Calculated properties

indium aluminum phosphide (In2AlP3) [#119] was studied in r2SCAN+rVV10, where its max. principal κL (300 K, BTE, r2SCAN) equals 38.56 W/(m K).
Within r2SCAN+rVV10, silver aluminum tin selenide (AgAlSnSe4) [#82] is found to have a max. principal κL (300 K, BTE, r2SCAN) of 2.10 W/(m K).